Calculated properties

Mo7Ir [Fm-3m]
functional: r2SCAN
volume of the conventional unit cell: 498.5 Å³
number of atoms in the cell: 32
volume per atom: 15.58 Å³

Bi2Sc3Se [Fddd]
functional: r2SCAN+rVV10
volume of the conventional unit cell (Z = 16): 2348 Å³

Mg2CdZnSe3S [Cm]
functional: r2SCAN+D3(BJ)
volume of the conventional unit cell (16 atoms): 393.9 Å³
volume per atom: 24.62 Å³

Au2Rb6ICl3 [C2/m]
functional: r2SCAN+rVV10
volume of the conventional unit cell (24 atoms): 934.1 Å³
volume per atom: 38.92 Å³

BiLa2SbO4Se2 [Amm2]
functional: r2SCAN
volume of the conventional unit cell (Z = 2): 379.8 Å³

Mg2MnTa2O8 [C2/c]
functional: r2SCAN+U
volume of the conventional unit cell: 593.8 Å³
number of atoms in the cell: 52

SnCu6O8 [Fm-3m]
functional: PBEsol
volume of the conventional unit cell (60 atoms): 762.7 Å³

Sb2OSTe [C2/m]
functional: SevenNet-0+D3(BJ) (machine-learned potential)
volume of the conventional unit cell: 475.7 Å³
number of atoms in the cell: 20